Computed values

tetragonal VZr2N3 (space group #139) by DFT (LDA) (remark: not the ground state; doubtful) -> formation enthalpy -1.83 eV atom⁻¹
Na2Ca2N (space group R-3m) by optB86b-vdW -> ρ 1.67 g/cm^3, formation energy with respect to competing phases 3 meV/atom, DOS at the Fermi level 0.37 per eV per atom